- zincblende InP in F-43m: PET-OMAD-S (machine-learned potential) volume of the unit cell 203.3 Å³, number of formula units Z 4
- orthorhombic TaIr₂Co in Ama2: HSE06 unit cell volume (Z = 4) 220.5 Å³
- alpha-cristobalite SiO₂: non-SCC DFTB (tight binding) conventional cell volume (Z = 4) 162.2 Å³, volume per atom 13.52 Å³
- tetragonal BiSmCuO₄ in I4mm: PET-OMat-S (machine-learned potential) volume of the unit cell 195.4 Å³, number of formula units Z 2
- cubic ScIr₇ in Fm-3m: r2SCAN volume of the unit cell 465.3 Å³, number of atoms in the cell 32
- alpha-V₂O₅: PET-OMAD-S+D3(BJ) (machine-learned potential) (remark: doubtful: it relaxed to a cell whose proportions differ from the given one's by over 8%) volume of the conventional unit cell (14 atoms) 170.1 Å³, volume per atom 12.15 Å³
- Al4N3As in Amm2: PET-OMAD-S (machine-learned potential) volume of the unit cell (16 atoms) 209.0 Å³, volume per atom 13.06 Å³
- Sm2TlGe2 in P4/mbm: r2SCAN volume of the unit cell 246.3 Å³, number of atoms in the cell 10
- monoclinic CuSbCl₄ in C2/m: r²SCAN+D3(BJ)-ATM conventional cell volume 298.1 Å³, number of formula units Z 2
- TaNb2C3 in P-6m2: PBE cell volume (Z = 1) 69.97 Å³, volume per atom 11.66 Å³
- cubic NiGe₂ in Fm-3m: PBEsol conventional cell volume 182.0 Å³, number of formula units Z 4, volume per atom 15.17 Å³
- KMg2NiH8 in P-3m1: PBE unit cell volume (12 atoms) 135.6 Å³, volume per atom 11.30 Å³